Simulation summary

- Zr₂CoRh [No. 31]: r2SCAN calculated energy band gap 0.00 eV
- SrAl₂Se₄ [No. 97], constrained to the CaAl₂Se₄ lattice: rVV10 calculated energy band gap 2.95 eV
- CuPdRhSe₄ [No. 74]: HSE06 calculated energy band gap 0.00 eV
- Sc₄BiSe₃ [No. 65]: HSE06 calculated energy band gap 0.00 eV
- Cu₂CdZnO₄ [No. 121]: PBEsol+DMFT calculated energy band gap 1.53 eV
- Ga₂STe₂ [No. 44]: LMBJ calculated energy band gap 2.24 eV
- Sc₂S₃ (discandium trisulfide) [No. 164], sheet, thickness of 2 layers: evGW0@r2SCAN calculated energy band gap 3.79 eV [measured: bulk Sc2S3 (Fddd): band gap = 2.8 eV]
- CdTe (cadmium(II) telluride) [No. 61]: HSE06 calculated energy band gap 1.64 eV [measured: CdTe (F-43m): band gap = 1.56 eV (bulk)]
- K₃B₆O₁₀Cl (KBOC) [No. 160]: HSE06 calculated energy band gap 6.93 eV
- La₃BiO₇ [No. 63]: HSE06 calculated energy band gap 2.72 eV
- Tl₂ReF₇ [No. 15]: HSE06 calculated energy band gap 3.38 eV
- Ba₂BeSb₂ [No. 72]: r2SCAN+rVV10 calculated energy band gap 0.65 eV
- LaPaO₄ [No. 227]: HSE06 calculated energy band gap 4.62 eV
- ZrTaSi [No. 139]: HISS calculated energy band gap 0.00 eV
- ScPd₂Cd [No. 225]: MS1 calculated energy band gap 0.00 eV
- Y₂ZrO₅ [No. 15]: an optimally tuned hybrid with spin-orbit coupling calculated energy band gap 5.58 eV